At the r2SCAN+rVV10 with HSE06 band edges level, antisite thallium on the selenium sublattice (TlSe) in Tl2HfSe3 (space group P2_1/m, no. 11) (site 2e at 0.45 0.25 0.29) (remark: further charges may be stable) shows an emission width at 300 K (electron capture at charge +2) of 0.27 eV.
According to r²SCAN, ordered HfSb0.5As0.5 (space group P6_3/mmc, no. 194) has a reflectance (450 nm) of 44 %, a reflectance (550 nm) of 44 %, a reflectance (633 nm) of 45 % and a reflectance (650 nm) of 45 %.
At the r²SCAN level, NaScMo2O8 (space group P-3m1) shows an energy of formation of -2.53 eV per atom.
At the r2SCAN+rVV10 level, FrAuSe2 (space group P4/mbm, no. 127) shows a field gradient Vzz (Fr) of 13.5 ×10²¹ V/m², a field gradient's asymmetry (Fr) of 0.00, a field gradient Vzz (Se) of -39.6 ×10²¹ V/m² and a field gradient's asymmetry (Se) of 0.11.